First-principles data

Formula; Space group; Theory; Resistivity times mean free path along worst axis [×10⁻¹⁶ Ω m²]
Ca2CuZn; Amm2; r²SCAN; 22.8